Calculated properties

| crystal | symmetry | theory | result |
|---|---|---|---|
| Cd2SbAs3 | C2 | r2SCAN+rVV10 | unit cell volume 315.1 Å³; number of formula units Z 2 |
| SbAlTe3 | P21/m | DFT-r2SCAN | unit cell volume 370.8 Å³; number of formula units Z 2; volume per atom 37.08 Å³ |
| MnMg3Rb4F12 | Im-3m | r2SCAN+U | unit cell volume (Z = 2) 553.2 Å³; volume per atom 13.83 Å³ |
| ReSnS4 | P-6m2 | r2SCAN+D3(BJ) | unit cell volume 121.1 Å³; number of formula units Z 1 |
| SnCaS2 | Imma | PET-OMat-S+D3(BJ) (machine-learned potential) | unit cell volume 752.5 Å³; number of formula units Z 8 |
| HfCrBaO6 | P21 | DFT-r2SCAN | unit cell volume 1057 Å³; number of formula units Z 8; volume per atom 14.68 Å³ |
| delta-Ni2Al3 | P-3m1 | vdW-DF2 | unit cell volume 73.93 Å³; number of formula units Z 1 |
| MoNbS4 | Pmma | PBE+D3(BJ) | unit cell volume (Z = 2) 215.1 Å³; volume per atom 17.92 Å³ |
| SnPt3 | Fm-3m | OFR2 | unit cell volume 261.6 Å³; number of atoms in the cell 16 |
| PbFe7(SO4)8(OH)7·H2O | P1 | r2SCAN+U+rVV10 | unit cell volume 690.3 Å³; number of formula units Z 1 |
| α-Sn | Fd-3m | DFT-PBE | unit cell volume 294.7 Å³; number of atoms in the cell 8 |
| ZnZr3C | Cmcm | DFT-r2SCAN | unit cell volume (Z = 4) 355.4 Å³; volume per atom 17.77 Å³ |